orthorhombic As$_4$Cd$_5$Cs$_2$P$_2$Zn$_3$ (space group Fmm2, no. 42)
functional: SevenNet-0 (machine-learned potential)
cell volume V: 1707 Å³
number of formula units Z: 4
volume per atom: 26.68 Å³

monoclinic As$_2$BiPt$_2$Sb (space group P2$_1$, no. 4)
functional: optPBE-vdW
cell volume V (12 atoms): 264.8 Å³

Sc4PdHg (space group P4/mmm)
functional: DFT-HSE06
cell volume V: 131.2 Å³
number of formula units Z: 1

orthorhombic AuInNi (space group Imma, no. 74)
functional: DFT-r2SCAN
cell volume V (Z = 4): 220.2 Å³

tetragonal AuCeSb$_2$ (space group P4/nmm, no. 129)
functional: r2SCAN+rVV10
cell volume V (8 atoms): 200.6 Å³

Ir2AsP3 (space group P21)
functional: r2SCAN+rVV10
cell volume V: 188.6 Å³
number of atoms in the cell: 12

tetragonal Ag$_2$MnPbSe$_4$ (space group I$\bar{4}$2m, no. 121)
functional: DFT-PBEsol
remark: doubtful: it relaxed to a cell whose proportions differ from the given one's by over 8%
cell volume V: 420.4 Å³
number of atoms in the cell: 16
volume per atom: 26.28 Å³

In2NCl (space group Pmn21)
functional: rev-vdW-DF2
cell volume V: 174.4 Å³
number of formula units Z: 2
volume per atom: 21.80 Å³

ZrTaS4 (space group Cm)
functional: r2SCAN+D3(BJ)
cell volume V: 250.4 Å³
number of atoms in the cell: 12
volume per atom: 20.87 Å³

monoclinic PdS$_2$Se$_2$W (space group P2/m, no. 10)
functional: DFT (LDA)
cell volume V (6 atoms): 112.4 Å³

hexagonal Ce$_3$GeSi$_5$ (space group P$\bar{6}$2m, no. 189)
functional: DFT-PBE
cell volume V (Z = 1): 181.4 Å³

epsilon-OTi
functional: rSCAN
cell volume V: 61.65 Å³
number of formula units Z: 3